DFT results

| Compound | Space group | System | Method | Remark | Result |
|---|---|---|---|---|---|
| orthorhombic MgHf3Pt2 | Pmc2_1, no. 26 | - | r2SCAN | - | number of 5d electrons per hafnium atom in filled states 3.1; centre of gravity of the occupied Hf 5d states with respect to the Fermi energy -2.65 eV; number of 5d electrons per platinum atom in filled states 8.8; centre of gravity of the occupied Pt 5d states with respect to the Fermi energy -4.45 eV |
| monoclinic C10H22O4 | P2_1/c, no. 14 | - | r2SCAN+SOC | - | hole-band spin splitting 0.00 meV; valence-band spin-splitting strength α_v 0.00 eV Å; magnitude of the conduction-band spin splitting 0.00 meV; conduction-band spin-splitting constant α 0.00 eV Å |
| KLiCoO3 | Cmcm | - | r2SCAN+U | - | electron mass parallel to the c-axis 0.80 m0; electron effective mass along a 0.98 m0 |
| orthorhombic disilicon dinitride oxide | Cmc2_1, no. 36 | As substituting for N (AsN) | HSE06 | further charges may be stable | (+/2+) charge transition level above the VBM 0.37 eV; (+/2+) charge transition level below the CBM 6.21 eV; (0/+) charge transition level above the VBM 0.90 eV; (0/+) charge transition level below the CBM 5.69 eV; (2-/0) charge transition level above the VBM 5.54 eV; (2-/0) charge transition level below the CBM 1.05 eV |
| niobium gallium carbide (0001) on top of aluminum nitride (0001)B, lattice match 2 | - | - | r2SCAN+rVV10 | this method failed a lab check: work of separation | work of separation 4.13 J/m^2 |
| orthorhombic NbNiPd2 | Pmmn, no. 59 | - | r2SCAN | - | ⟨V_Bader⟩(Nb) 12.7 Å^3; ⟨V_Bader⟩(Ni) 12.3 Å^3; ⟨V_Bader⟩(Pd) 16.1 Å^3 |
| monoclinic Cu2In2SiS6 | Cc, no. 9 | - | r2SCAN+SOC | The undoped crystal's own electrons and holes change the coefficient by 10 μV/K or more up to 10¹⁸ per cm³ at 600 K and up to 10¹⁹ at 900 K, and the second set's often at heavier doping and lower temperature too. Those values, of which some even have their sign reversed, hang on the gap, and on giving electrons and holes the same relaxation time. r2SCAN usually makes a gap too narrow. HSE06 gives these bands a gap of 1.69 eV | undoped thermopower at 600 K with ∇T along the direction of best electrical conduction -614 uV/K; undoped thermopower at 900 K with ∇T along the direction of best electrical conduction -422 uV/K; undoped Seebeck coefficient along the second-best conducting direction at 600 K -492 uV/K; undoped Seebeck coefficient along the second-best conducting direction at 900 K -400 uV/K; Seebeck coeff. (intrinsic, 3rd most conductive direction, 600 K) -570 uV/K; Seebeck coeff. (intrinsic, 3rd most conductive direction, 900 K) -347 uV/K |
| Cd2CoNpO6 | P21/c | - | r2SCAN+U | - | nearest-neighbour bond length d(Co–O) 2.06 Å; nearest-neighbour bond length d(Np–O) 2.06 Å; nearest-neighbour bond length d(Cd–O) 2.26 Å |
| tetragonal silver gallium disulfide | - | vacant S site (VS) | r2SCAN with HSE06 band edges | - | zero-phonon energy for hole capture at a centre of charge -1 1.73 eV; Franck–Condon relaxation energy on hole trapping by the -1 charge state 0.30 eV; ⟨ħω⟩ (h⁺ capture, initial q = -1) 27 meV; Huang–Rhys factor S (lower bound, hole capture, q = -1) 11.2; classical nonradiative hole-trapping barrier (defect charge -1 before capture) 1.69 eV; peak emission energy E_em for hole capture at charge -1 (if radiative) 1.43 eV |
| trigonal Ta6B5S6 | P31m, no. 157 | - | r2SCAN | - | V/N 15.3 Å³ per atom |
| orthorhombic CsZnO | Immm, no. 71 | - | r2SCAN+rVV10 | - | principal EFG component V_zz at the Cs site -9.97 ×10²¹ V/m²; η_Q(Cs) 0.11; magnitude of C_Q(Cs) 0.827 MHz; maximum cesium nuclear quadrupole resonance (NQR) frequency 0.177 MHz; principal EFG component V_zz at the Zn site 18.0 ×10²¹ V/m²; η_Q(Zn) 0.35 |
| Cd3Se2S | Cc | In on Cd's site, site 4a at 0.0 0.24 0.51, in the growth that favours it most | r2SCAN+rVV10 with HSE06 band edges | - | formation energy (E_F = E_g/2) -0.51 eV |